## Ti5Si in R32
DFT-PBEsol results
conventional cell volume (hexagonal axes, Z = 3): 283.4 Å³

## MgCd2S3 in P-3m1
DFT-PBEsol results
conventional cell volume: 113.7 Å³
number of atoms in the cell: 6
volume per atom: 18.95 Å³